First-principles data

## EuRh2 (Fd-3m)
PBEsol results
plasma frequency of the majority-spin carriers: 2.3 eV
N(EF) for majority spin: 1.64 per eV per atom
majority-spin electron–phonon coupling constant λ: 0.43
electron–phonon transport coupling constant λtr for majority-spin carriers: 0.53
Drude plasma energy ħω_p in the minority-spin channel: 3.3 eV
N(EF) for minority spin: 0.24 per eV per atom

## WAl₁₂ (No. 204)
r2SCAN results
plasma frequency: 3.7 eV
Fermi velocity vF (rms): 0.59 ×10⁶ m/s
density of states at the Fermi level for both spins: 0.25 per eV per atom
total e–ph coupling constant: 0.30
electron–phonon transport coupling constant λtr: 0.29
λtr-weighted median phonon energy: 28 meV

## Sc₂PtAuGe₂ (No. 156)
r2SCAN results
plasma frequency: 3.8 eV
Fermi velocity vF (rms): 0.59 ×10⁶ m/s
ħω_ln: 13 meV
ħω̄_2: 18 meV
electron-phonon coupling constant λ times mean square phonon energy: 92 meV²
phonon energy at which the cumulative electron-phonon coupling λ(ω) reaches half its total: 14 meV

## Ca₂Pd₂Ge (No. 43)
r2SCAN results
plasma frequency: 1.8 eV
Fermi velocity vF (rms): 0.34 ×10⁶ m/s
ħω_ln: 11 meV
ħω̄_2: 14 meV
electron-phonon coupling constant λ times mean square phonon energy: 42 meV²
phonon energy at which the cumulative electron-phonon coupling λ(ω) reaches half its total: 11 meV